- gamma-disodium molybdate: r²SCAN energy above hull 37 meV/atom, cohesive energy 4.94 eV/atom, density 3.27 g/cm³ [experimental value: Na2MoO4 (cubic, H1_1 type, Fd-3m): density 3.6 g/cm³]
- Zr2CoIrSb2 (#6): r2SCAN shifted to the HSE06 gap refractive index at long wavelengths 3.88, electronic permittivity 15.1, refractive index at 589 nm 4.84, birefringence at long wavelengths 0.015, birefringence at 589 nm 0.028, onset of direct absorption at 1 per μm 2.05 eV
- Eu2CrO3 (#71): r2SCAN+U net magnetic moment 0.00 μB per atom
- YZrCu4Si4 (#123), Fe-for-Cu substitution (Fe(Cu)), dopant: Fe, 6.25%: PBEsol lattice constant a 3.838 Å, lattice constant c 9.911 Å, mean distance from the doped site to its 4 nearest neighbours 2.255 Å, change in volume per atom -0.145 %
- LaPdGa2 (#166): r²SCAN electrons per atom (filled shells, La 5d) 2.1, band centre from the Fermi level (filled shells, La 5d) -1.78 eV, electrons per atom (filled shells, La 4f) 0.1, band centre from the Fermi level (filled shells, La 4f) -1.31 eV, electrons per atom (filled shells, Pd 4d) 9.2, band centre from the Fermi level (filled shells, Pd 4d) -3.29 eV
- BiMnSe2 (#166): r2SCAN+rVV10 (remark: metallic, and in good metals electrons carry most of the heat) bulk over shear modulus 4.02, longitudinal sound speed 3.38 km/s, transverse sound speed 1.46 km/s, mean sound speed 1.65 km/s, Debye temperature 169 K, minimum lattice thermal conductivity 0.41 W/(m K)
- Al7P2As5 (I-4m2), Zn substituting for Al (site 2 of 4), 1 in 14: PBEsol calculated widest gap near the Fermi level 1.100 eV, calculated gap between filled and empty levels 0.000 eV
- ScTaO4 (Pnc2), O vacancy, site 4c at 0.19 0.21 0.29: HSE06 (remark: further charges may be stable) transition level above valence band (+2/+1) 3.71 eV, transition level below conduction band (+2/+1) 1.53 eV, transition level above valence band (+1/0) 4.31 eV, transition level below conduction band (+1/0) 0.93 eV
- NpBrCl2 (#9): r2SCAN+U site moments (Np) 3.71 μB
- NbMo3Se7Te (#156): r2SCAN+D3(BJ) lattice constant a 3.371 Å, lattice constant c 26.05 Å, density 6.874 g/cm³, mean distance to the nearest neighbour 2.561 Å, shortest distance from Te to its first shell of neighbours 2.704 Å, longest distance from Te to its first shell of neighbours 2.704 Å
- Ti3GeN2 (P63/mmc): AM05+SOC density of states within about 0.4 eV of the Fermi level 0.457 states/eV per atom
- MgMoF6 (#148): r2SCAN+U and HSE06 strongest infrared line 541 cm-1, strongest infrared line's intensity 1207 km/mol, total infrared intensity 2805 km/mol, highest polar longitudinal frequency 692 cm-1